With HSEsol, we obtain for Hf2PdAg in Fm-3m a volume of the conventional unit cell of 296.3 Å³ and a number of formula units Z of 4.
Calculations on Tl4O(CO3) in C2/m with r²SCAN yield a volume of the conventional unit cell (36 atoms) of 810.7 Å³ and a volume per atom of 22.52 Å³.
Calculations on hexagonal RuCaO3 in No. 182 with r²SCAN yield a volume of the conventional unit cell of 133.4 Å³ and a number of atoms in the cell of 10.
Calculations on C15 Rh2La with PBE0 yield a volume of the conventional unit cell (Z = 8) of 442.6 Å³.
Calculations on trigonal Mo3W2Ta4 in No. 164 with r²SCAN yield a volume of the conventional unit cell of 149.3 Å³, a number of atoms in the cell of 9 and a volume per atom of 16.59 Å³.
Calculations on trigonal Zn4MgSe5 in No. 156 with HSE06 yield a volume of the conventional unit cell of 476.4 Å³ and a number of formula units Z of 2.
Calculations on orthorhombic K2S2 in No. 64 with r2SCAN+rVV10 yield a volume of the conventional unit cell (16 atoms) of 492.2 Å³ and a volume per atom of 30.76 Å³.
Calculations on tetragonal Al2GaInSb4 in No. 115 with r²SCAN yield a volume of the conventional unit cell (8 atoms) of 245.6 Å³.
Calculations on hexagonal Pt7Si4 in No. 187 with PBE yield a volume of the conventional unit cell of 175.0 Å³, a number of formula units Z of 1 and a volume per atom of 15.91 Å³.
With HSE06, we obtain for Mg5ScPd3Zn3 in Imm2 a volume of the conventional unit cell of 409.4 Å³ and a number of atoms in the cell of 24.
Calculations on orthorhombic VAgK2S4 in No. 70 with PBE yield a volume of the conventional unit cell of 1749 Å³, a number of atoms in the cell of 64 and a volume per atom of 27.33 Å³.
With HSE06, we obtain for ThCr2Si2-type Zn2BaP2 a volume of the conventional unit cell of 214.7 Å³ and a number of formula units Z of 2.
Calculations on LiGaAs in P63/mmc with PBEsol yield a volume of the conventional unit cell of 101.1 Å³ and a number of atoms in the cell of 6.
With PBEsol, we obtain for tetragonal AgLaC in No. 129 a volume of the conventional unit cell (Z = 2) of 126.1 Å³.
With r²SCAN, we obtain for tetragonal Cu2K7F11 in No. 139 a volume of the conventional unit cell (40 atoms) of 652.8 Å³.
With PBEsol, we obtain for monoclinic Ni5Co5Fe2 in No. 12 a volume of the conventional unit cell of 252.1 Å³ and a number of atoms in the cell of 24.